Calculated properties

| Compound | Symmetry | Functional | Remark | Result |
|---|---|---|---|---|
| ScPt2Si | Cmcm | r²SCAN with spin–orbit coupling | The undoped crystal's own electrons and holes change the coefficient by 10 μV/K or more up to 10²¹ per cm³ at 300 K, up to 10²¹ at 600 K and up to 10²¹ at 900 K, and the second set's often at heavier doping and lower temperature too. Those values hang on the overlap, and on giving electrons and holes the same relaxation time | undoped Seebeck coefficient at 300 K in the density-of-states scattering model 6 μV/K; undoped Seebeck coefficient at 600 K in the density-of-states scattering model 14 μV/K; undoped Seebeck coefficient at 900 K in the density-of-states scattering model 16 μV/K |
| CdZnSeS | R3m | r²SCAN with spin–orbit coupling | The undoped crystal's own electrons and holes change the coefficient by 10 μV/K or more up to 10¹⁸ per cm³ at 900 K, and the second set's often at heavier doping and lower temperature too. Those values hang on the gap, and on giving electrons and holes the same relaxation time. r2SCAN usually makes a gap too narrow. HSE06 gives these bands a gap of 1.49 eV | undoped Seebeck coefficient at 600 K in the density-of-states scattering model -839 μV/K; undoped Seebeck coefficient at 900 K in the density-of-states scattering model -566 μV/K |